Calculated properties

BiIr2SbS2 [P21, no. 4] was studied in PET-MAD, harmonic (on a structure that the potential relaxed and DFT didn't), where its first phononic band gap edge ratio from a machine-learned interatomic potential (upper/lower, 1 when there is no gap) equals 1.07, its ZPE (MLIP) equals 36.0 meV per atom, its S_vib (298 K, MLIP) equals 183.6 J/(mol K) and its harmonic phonon heat capacity at 298 K calculated with a machine-learned potential equals 137.4 J/(mol K).

Within PBEsol, harmonic, at constant volume, NiSiSe [Pca21, no. 29] is found to have a constant-volume heat capacity at 298 K (PBEsol, harmonic approximation) of 66.6 J/(mol K).

rocksalt zirconium carbide (ZrC) (P = 6 GPa) was studied in DFT (PBEsol), where its linear CTE α_avg (300 K) equals 4.703 ppm/K, its mode-averaged Grüneisen parameter at T = 300 K equals 1.488, its constant-pressure heat capacity (Cp) at 300 K equals 37.22 J/(mol K) and its entropy at 298.15 K equals 31.68 J/(mol K). When ZrC (B1 (NaCl), Fm-3m) at ambient pressure is measured, the linear thermal expansion coefficient is 6.7 10⁻⁶/K (MC_x). When ZrC (Fm-3m) at ambient pressure is measured, the heat capacity is 37.899 J/(mol K) (single crystal, 298.15 K). When ZrC (cubic, Fm-3m) at ambient pressure is measured, the standard entropy is 33.3 J/(mol K) (298 K).

TaP [I41md] was studied in PET-OMAD-S (machine-learned potential), where its wavenumber of the lowest-lying optical phonon at the Brillouin zone centre (negative if imaginary) equals 134.8 1/cm, its linear CTE α_avg (300 K) equals 5.919 ppm/K, its mode-averaged Grüneisen parameter at T = 300 K equals 1.525, its constant-pressure heat capacity (Cp) at 300 K equals 43.70 J/(mol K) and its entropy at 298.15 K equals 50.14 J/(mol K).

LaPt [Cmcm, no. 63] was studied in PBEsol with the coupling to phonons, where its γ equals 4.51 mJ/(mol K²). In the lab, it shows a Sommerfeld coefficient of 6 mJ/(mol K²).

BaMg2Ge2O7 [Cmcm] was studied in a learned potential, quasi-harmonic to first order, at constant pressure, on a structure that the potential relaxed and DFT didn't, where its constant-pressure heat capacity at 300 K from a machine-learning potential equals 220 J/(mol K).

pyrite-type rhodium diselenide (RhSe2) was studied in PET-OMAD-S (machine-learned potential), where its wavenumber of the lowest-lying optical phonon at the Brillouin zone centre (negative if imaginary) equals 84.50 1/cm, its linear CTE α_avg (300 K) equals 10.15 ppm/K, its mode-averaged Grüneisen parameter at T = 300 K equals 1.736, its constant-pressure heat capacity (Cp) at 300 K equals 72.15 J/(mol K) and its entropy at 298.15 K equals 101.25 J/(mol K).

Cu3Au-type PdCu3 was studied in PET-OMAD-S (machine-learned potential), where its linear CTE α_avg (300 K) equals 13.92 ppm/K, its mode-averaged Grüneisen parameter at T = 300 K equals 2.143, its constant-pressure heat capacity (Cp) at 300 K equals 97.04 J/(mol K) and its entropy at 298.15 K equals 133.48 J/(mol K).

Within PET-OMat, harmonic (on a structure that the potential relaxed and DFT didn't), Na2Co5I12 [P2/m, no. 10] is found to have a first phononic band gap edge ratio from a machine-learned interatomic potential (upper/lower, 1 when there is no gap) of 1, a ZPE (MLIP) of 15.7 meV per atom, a S_vib (298 K, MLIP) of 967 J/(mol K) and a harmonic phonon heat capacity at 298 K calculated with a machine-learned potential of 466 J/(mol K).

Within DFT (PBEsol), rocksalt scandium monosulfide (ScS) is found to have a linear CTE α_avg (300 K) of 12.19 ppm/K, a mode-averaged Grüneisen parameter at T = 300 K of 1.837, a constant-pressure heat capacity (Cp) at 300 K of 46.34 J/(mol K) and an entropy at 298.15 K of 53.08 J/(mol K).

TiAl3-type TaNi3 was studied in DFT (PBEsol), where its entropy at 298.15 K equals 119.28 J/(mol K).

Within PET-OMAD-S (machine-learned potential), ZrSnS4 [I-4, no. 82] is found to have a wavenumber of the lowest-lying optical phonon at the Brillouin zone centre (negative if imaginary) of 68.15 1/cm, a linear CTE α_avg (300 K) of 28.93 ppm/K, a mode-averaged Grüneisen parameter at T = 300 K of 0.646, a constant-pressure heat capacity (Cp) at 300 K of 137.82 J/(mol K) and an entropy at 298.15 K of 215.70 J/(mol K).

Na3YLu2S6 [C2/m] was studied in PET-OMAD-S (machine-learned potential), where its linear CTE α_avg (300 K) equals 5.382 ppm/K, its mode-averaged Grüneisen parameter at T = 300 K equals 0.385, its constant-pressure heat capacity (Cp) at 300 K equals 282.4 J/(mol K) and its entropy at 298.15 K equals 401.8 J/(mol K).

ordered CaSe0.25S0.75 [Cmmm, no. 65] was studied in r²SCAN+rVV10, harmonic, where its ratio of the frequencies just above and just below the lowest phonon gap in r2SCAN (1 for a gapless spectrum) equals 1, its r2SCAN zero-point vibrational energy equals 35.6 meV per atom and its r2SCAN vibrational entropy at 298 K equals 58.4 J/(mol K).

ScWTcOs [F-43m, no. 216] was studied in r²SCAN, harmonic, where its ratio of the frequencies just above and just below the lowest phonon gap in r2SCAN (1 for a gapless spectrum) equals 1.1, its r2SCAN zero-point vibrational energy equals 36.3 meV per atom and its r2SCAN vibrational entropy at 298 K equals 117.2 J/(mol K).

Within PET-OMAD-S (machine-learned potential), face-centered cubic silver (Ag) is found to have a linear CTE α_avg (300 K) of 16.99 ppm/K, a mode-averaged Grüneisen parameter at T = 300 K of 2.364, a constant-pressure heat capacity (Cp) at 300 K of 25.12 J/(mol K) and an entropy at 298.15 K of 40.65 J/(mol K). In the lab, Ag (Fm-3m) shows a linear thermal expansion coefficient of 18.9 10⁻⁶/K (fcc, 298 K), a Grüneisen parameter of 2.4 (fcc, 298 K, from expansion, compressibility and heat capacity), a heat capacity of 25.6 J/(mol K) (fcc, 293 K) and a standard entropy of 43 J/(mol K) (cubic, 298 K).